DFT (PBEsol) run on niobium zirconium vanadium boride Nb₂ZrVB₃ (space group No. 8) finished: unit cell volume (14 atoms) = 186.3 Å³